Simulation summary

Compound & Space group & System & Method & Remark & Result \\
\hline
SrGaNpO6 & P-31c & - & r²SCAN & - & nearest-neighbour Ga–O distance 1.99 angstrom; nearest-neighbour Np–O distance 2.02 angstrom; nearest-neighbour Sr–O distance 2.53 angstrom \\
Tl5I4Cl & I4 & - & r²SCAN+rVV10 & - & electron band mass 0.39 m0 \\
RbAuTe & Pmma & - & r²SCAN+rVV10 and r²SCAN & - & effective longitudinal optical phonon frequency 11 meV \\
Ba3CoSb2O9 & P-3m1 & - & r²SCAN+U & - & Sb 5p PDOS per atom integrated over occupied states 1.1; occupied Sb 5p band center relative to the valence band maximum -5.11 eV; O 2p PDOS per atom integrated over occupied states 5.2; occupied O 2p band center relative to the valence band maximum -2.46 eV \\
PdAu2Sb6 & P-31m & - & r²SCAN+rVV10 & - & unsigned quadrupole coupling constant (QCC) of Sb 60.5 MHz; highest-frequency Sb NQR line 16.1 MHz \\
TaMoCo5Pt & P1 & - & r²SCAN & - & D(E) averaged from about 0.4 eV below to about 0.4 eV above EF 0.630 states/eV per atom; spin polarization around the Fermi energy -11.61 %; largest atomic spin magnetic moment 1.170 μ_B \\
CsKBr2 & R-3m & at 3 GPa & r²SCAN & - & softest optical mode frequency at q = 0 (negative if unstable) 78.01 1/cm; average ε∞ 2.682; directionally averaged long-wavelength refractive index 1.638; refractive index difference ne − no 0.016 \\
La3N2Se & Cmcm & - & r²SCAN & - & La 5d PDOS per atom integrated over occupied states 1.5; barycentre of the filled part of the La 5d band referenced to the Fermi energy -3.19 eV; La 4f PDOS per atom integrated over occupied states 0.2; barycentre of the filled part of the La 4f band referenced to the Fermi energy -2.76 eV; N 2p PDOS per atom integrated over occupied states 3.8; barycentre of the filled part of the N 2p band referenced to the Fermi energy -3.04 eV \\
Ba10N5ClF4 & R-3m & - & r²SCAN & - & F 2p PDOS per atom integrated over occupied states 5.7; occupied F 2p band center relative to the valence band maximum -5.64 eV \\
nickel hydrazinium sulfate (Ni(N2H5)2(SO4)2) & P-1 & (001) surface plane, H termination above H and 2 O & r²SCAN+U+rVV10 & - & local magnetic moment of the topmost Ni atoms 1.71 μ_B \\
H2AlCl5 & P1 & - & rVV10 & doubtful: this method may have relaxed the cell to another structure than the given one; without LO-TO splitting & highest optical phonon frequency at Γ 2637 1/cm \\
ScTi2Co3 & P4/mmm & - & r²SCAN+rVV10 & - & D(E) averaged from about 0.4 eV below to about 0.4 eV above EF 0.901 states/eV per atom \\
RbBeGaBr4 & P21/m & - & HSE & - & computed direct gap Eg^dir 4.04 eV; computed fundamental gap including spin–orbit effects 3.97 eV \\
ZnBeS2 & Cm & T = 300 K & r²SCAN & - & upper cut-off frequency enclosing 50% of the integrated spectral thermal conductivity κ(ω) 56 1/cm; upper cut-off frequency enclosing 90% of the integrated spectral thermal conductivity κ(ω) 143 1/cm \\
ScZr2Ru3 & P4/mmm & - & r²SCAN & - & unscreened plasma energy of the conduction electrons 5.27 eV; minimum unscreened plasma energy over polarizations 5.07 eV; first (lowest) plasmon energy 11.73 eV; solar absorptance at zero transmittance 46 %; luminous transmittance of a 10 nm thick film 25 %; hyperbolic window width 0.00 eV \\
KInSe2 & P-3m1 & on the lattice of KScSe2 & GGA-PBEsol & - & softest optical mode frequency at q = 0 (negative if unstable) 93.91 1/cm; average ε∞ 6.865; directionally averaged long-wavelength refractive index 2.620 \\
NbVB6 & Cm & - & MACE-MPA-0 (machine-learned potential) & without LO-TO splitting & highest optical phonon frequency at Γ 803 1/cm \\
Pd2Ag2Bi & C2/m & - & r²SCAN & - & absorptive part ε2 of the interband dielectric function averaged from 800 to 2500 nm 32 \\
CoTe5 & P2/m & at 1 GPa & DFT-LDA & - & softest optical mode frequency at q = 0 (negative if unstable) -59.67 1/cm \\
Cu2HgSiTe3Se & Cm & magnesium-for-copper substitution (Mg_Cu), optimal growth conditions for forming the defect & r²SCAN+rVV10 with HSE06 band edges & - & E_f(q = +1, EF = E_VBM) 0.64 eV; E_f(q = 0, EF = E_VBM) 1.33 eV \\
amorphous aluminum-magnesium-oxygen (28.6 at.% Al, 14.3 at.% Mg and 57.1 at.% O) & - & niobium-for-aluminum substitution (Nb_Al) & HSE & this method missed its lab check; a learned potential made the glass; often inside a band & standard deviation of the vertical +1 → 0 trap level above the valence band edge, taken over sites 0.21 eV \\
FeB-type manganese monoboride & - & - & r²SCAN & - & square root of the per-axis mean-square displacement (MSD) of Mn at 298 K 0.049 angstrom; square root of the per-axis mean-square displacement (MSD) of B at 298 K 0.061 angstrom \\
Rh2WO6 & P42/mnm & - & r²SCAN+U & - & bulk modulus K 257 GPa \\
ZrTiC & C2/m & - & r²SCAN & - & mean atomic volume 15.2 Å3/atom \\
Mg2Ag3 & I4/mmm & - & r²SCAN & - & elastic constant C11 82.7 GPa; elastic constant C12 77.2 GPa; elastic constant C13 67.9 GPa; elastic constant C33 93.2 GPa; elastic constant C44 49.9 GPa; elastic constant C66 61.4 GPa \\
CsRb2CdH5 & I4/mcm & antisite rubidium on the cadmium sublattice (Rb_Cd) & HSE & - & (+1/+3) transition level above the valence band 1.28 eV; (+1/+3) transition level below the conduction band 2.51 eV; (-1/+1) transition level above the valence band 2.22 eV; (-1/+1) transition level below the conduction band 1.56 eV \\
Sr2BN2F & Pnma & oxygen-for-nitrogen substitution (O_N), 4c site (0.32, 0.25, 0.73) & r²SCAN with HSE06 band edges & further charges may be stable & number of singly occupied orbitals in the +1 charge state 0.00; number of singly occupied orbitals in the 0 charge state 1 \\
hexagonal La2O3 & P-3m1 & Cl on O's site, site 1a at 0 0 0, in the growth that favours it most & r²SCAN with HSE06 band edges & further charges may be stable & E_f(q = +1, EF = E_VBM) -3.12 eV \\
Pb3SSe2 & P21/m & neutral vacancy on the lead sublattice (V_Pb) (next to 3 S and 3 Se), relative to the pure elements, supercell of 24 atoms & GGA-PBEsol & - & ΔEf 2.26 eV \\
LuCu & Cmcm & - & r²SCAN+rVV10, for the best-conducting or the mean polarisation & above a zero of ε1 at 3.94 eV that is too damped to count & lowest plasmon excitation energy (polarization-averaged or polarized along the best-conducting direction) 13.76 eV \\
Sr4Mn3O10 & Cmce & - & r²SCAN+U & - & shear modulus of elasticity 61.0 GPa; tensile modulus 156 GPa; Poisson ratio 0.28; ρ 5.24 g/cm3; incompressibility K 115 GPa; universal anisotropy index A^U 0.20 \\
ZrNbAl4 & F-43m & +0.5% equibiaxial strain in (001) & HSE & - & mean atomic volume 16.7 Å3/atom \\